Computed values

| Formula | Space group | Method | Unit cell volume (28 atoms) [Å³] | Volume per atom [Å³] |
|---|---|---|---|---|
| BaAu₂O₄ (barium gold oxide) | I4₁/a, tetragonal | r2SCAN+U | 430.4 | 15.37 |